Simulation summary

Fr3GaF6 [Fm-3m] was studied in r²SCAN, where its energy above the convex hull equals 0.0 meV per atom, its theoretical density equals 6.48 g/cc and its ΔE_f with SOC equals -2.982 eV per atom.

BaZnInSn2 [I-4m2] was studied in r²SCAN, where its number of 5p electrons per barium atom in filled states equals 6.0, its band center ε_5p − E_F of occupied Ba states equals -14.69 eV, its number of 3d electrons per zinc atom in filled states equals 10, its band center ε_3d − E_F of occupied Zn states equals -7.65 eV, its number of 5s electrons per indium atom in filled states equals 1.3 and its band center ε_5s − E_F of occupied In states equals -5.95 eV.